Calculated properties

## Tl3USn2S6 [C2/m, #12]
r²SCAN+rVV10 results
mean Bader charge (Tl): 0.60 e
mean Bader charge (U): 2.11 e
mean Bader charge (Sn): 1.11 e
mean Bader charge (S): -1.02 e

## Sr2TiO(PO4)2 [Cc, #9]
r²SCAN results
mean Bader charge (Sr): 1.70 e
mean Bader charge (Ti): 2.38 e
mean Bader charge (P): 3.87 e
mean Bader charge (O): -1.50 e

## AuSnTe3 [P-1]
r²SCAN+rVV10 results
mean Bader charge (Au): -0.26 e
mean Bader charge (Sn): 0.66 e
mean Bader charge (Te): -0.13 e

## RhMoO4 [I4_1md, #109]
r²SCAN+U results
mean Bader charge (Rh): 1.53 e
mean Bader charge (Mo): 2.60 e
mean Bader charge (O): -1.03 e